PtCuZn2 (P4/mmm) by r2SCAN => energy above the convex hull 14 meV atom⁻¹, crystal binding energy relative to isolated atoms 3.52 eV per atom, density of states at the Fermi level 0.33 per eV per atom, γ_bare 3.08 mJ/(mol K²), density 12.06 g/cm³, ΔEf with SOC -0.370 eV per atom
CsPb2NiCl8 (P-1) by r2SCAN+U+rVV10 => energy above the convex hull 99 meV atom⁻¹, density of states at the Fermi level 0.40 per eV per atom, γ_bare 11.3 mJ/(mol K²), density 4.43 g/cm³, ΔEf with SOC -1.235 eV per atom